First-principles data

crystal & symmetry & system & method & result \\
\hline
wurtzite AlN & P63mc & Ga on Al's site next to Ga on Al's site & r2SCAN & lowest energy found relative to the nearest pair (charge 0, 4.37 Å apart) -0.01 eV \\
wurtzite gallium nitride & - & Zn–S complex ($\mathrm{Zn_{Ga}}$–$\mathrm{S_{N}}$) & r2SCAN & lowest energy found relative to the nearest pair (charge 0, 3.23 Å apart) 0.33 eV; lowest energy found relative to the nearest pair (charge 0, 3.73 Å apart) 0.44 eV; lowest energy found relative to the nearest pair (charge 0, 3.74 Å apart) 0.45 eV; lowest energy found relative to the nearest pair (charge 0, 4.54 Å apart) 0.49 eV \\